Computed values

r2SCAN+rVV10 predicts that triclinic C23H14O3 (P-1) has a conduction-band density-of-states effective mass of 9.6 m_0, an effective density of states at the conduction band edge at room temperature of 7.5e+20 cm⁻³, an E_CB2 − E_CB1 of 0.00 eV, a valence-band hole effective mass of 13 m_0, a DOS effective mass m*_DOS (holes) of 9.9 m_0 and a VB effective density of states at room temperature of 7.8e+20 cm⁻³.